With r2SCAN, we obtain for BiNbSe₂ (R3̄m) a shear modulus of 17.1 GPa, a modulus of elasticity of 47.2 GPa, a negative ratio of transverse to axial strain of 0.38, a ρ of 7.75 g/cm^3, an incompressibility K of 65.8 GPa and an elastic anisotropy index Aᵁ of 14.